DFT results

Calculations on monoclinic Mn2VSe4 [C2/m] with r²SCAN yield a stiffness coefficient c46 of -3.9 GPa.